DFT results

With r2SCAN, we obtain for rhombohedral CaS$_2$Zr in R$\bar{3}$m, No. 166 a formation energy from the elements of -1.97 eV/atom.
In experiments on BMo (phase not stated), the formation enthalpy is -88 kJ/mol. Calculations on hexagonal BMo in P$\bar{6}$m2, No. 187 with PBE yield a formation energy from the elements of 0.06 eV/atom.
Calculations on GdIr4Si in Cmmm with r2SCAN yield a formation energy from the elements of -0.65 eV/atom.
With r2SCAN, we obtain for monoclinic B$_2$MgO$_6$Sr$_2$ in C2/m, No. 12 a formation energy from the elements of -3.05 eV/atom.